Simulation summary

## K3VO3(O2) (space group Cm)
r2SCAN results
unit cell volume (Z = 2): 302.8 Å³

## stannite-type Cu2HgGeS4
r²SCAN+rVV10 results
cell volume: 313.9 Å³
number of atoms in the cell: 16
volume per atom: 19.62 Å³

## TaWSeS3 (space group #6)
r²SCAN+rVV10 results
unit cell volume: 116.5 Å³
number of formula units Z: 1

## AuBiTe2 (space group P3m1)
PBEsol results
volume of the unit cell: 141.9 Å³
number of formula units Z: 1

## Au2ZnSiS4 (space group #31)
PET-MAD-S 1.6 (machine-learned potential) results
unit cell volume: 335.3 Å³
number of formula units Z: 2
volume per atom: 20.96 Å³

## Mn4PbO8 (space group #12)
PBE+U results
unit cell volume: 341.4 Å³
number of atoms in the cell: 26

## Ba(IO3)2·H2O (space group #15)
B3LYP results
unit-cell volume: 775.2 Å³
number of formula units Z: 4

## ZnAgIn2Al6 (space group Amm2)
HSE06 results
unit-cell volume: 393.9 Å³
number of atoms in the cell: 20

## AgAl (space group #221)
TPSS results
unit cell volume (Z = 1): 33.04 Å³

## Hf2NbN3 (space group #139)
MACE-MPA-0 (machine-learned potential) results
cell volume (12 atoms): 138.0 Å³
volume per atom: 11.50 Å³

## MgCdS2 (space group #166)
r2SCAN results
volume of the unit cell (hexagonal axes): 227.4 Å³
number of atoms in the cell: 12

## ZrTaNb6 (space group #38)
MACE-MPA-0 (machine-learned potential) results
unit cell volume: 301.6 Å³
number of formula units Z: 2
volume per atom: 18.85 Å³